Simulation summary

HSE06 hybrid DFT predicts that Ag2HgGeS4 (space group Pc) (carriers: electrons) has a smallest vertical energy difference, up to 5 eV, between the electron band and the next band near the conduction band edge in HSE06 of 1.34 eV.